Calculations on N_O in Bi₂Si₃O₉ (P6₃/m, #176) (12i Wyckoff site with reduced coordinates (0.08, 0.66, 0.61)) with r²SCAN with HSE06 band edges yield an unpaired electron count at charge +1 of 2, an unpaired electron count at charge 0 of 1 and an unpaired electron count at charge -1 of 0.00. Calculations on the (1 1 0) facet of La₂BiTaO₇ (Cmcm, #63) (against: InP) with band alignment (HSE06, as a correction to r²SCAN+rVV10) (remark: about 0.9 eV more on a face of like energy; a learned potential puts a cut that couldn't be used 0.23 J/m² lower; the crystal distorts in a learned potential) yield an Ev(InP) − Ev (HSE06, lowest-energy facet) of -1.37 eV and a HSE06 limiting barrier height for carriers from InP of -1.37 eV. Calculations on YRhF₆ (R3̄, #148) (600 K) with DFT-r2SCAN yield a median free path of the heat carriers of 6.7 nm, a median heat-carrier speed of 2.5 km s⁻¹ and a median heat-carrier lifetime of 2.4 ps. With DFT-PBEsol, we obtain for Al2Te3 (I41md) (+3.6% uniaxial strain along [110]) a calculated energy gap of 1.50 eV. In experiments on unstrained Al2Te3 (hexagonal, P63mc), the band gap is 2.3 eV. Calculations on amorphous Si74Zr16B10 oxide with r²SCAN+rVV10 (remark: a learned potential made the glass) yield a mass density of 2.658 g/cm³, a modulus of elasticity of 57.138 GPa, a cation coordination number (mean) of 4.089, an avg. bond length of 1.685 Å and a formation energy of -3.003 eV/atom. With DFT-r2SCAN, we obtain for Gd₃BiRu₄O₁₄ (R3̄m, #166) a distance to the convex hull of 3 meV per atom, a cohesion energy of 5.71 eV/atom, a ρ of 8.05 g/cm³ and a ΔEf with SOC of -2.080 eV/atom. Calculations on Ca3CuSi3 (C2/m) with DFT-r2SCAN yield a DOS at the Fermi level of 0.23 per eV per atom. Calculations on N on O's site in BaZn2Si2O7 (Cmcm) (site 8g at 0.19 0.97 0.25, in the growth that favours it most) with r²SCAN with HSE06 band edges yield a defect formation energy with EF halfway between the VBM and CBM of 2.20 eV.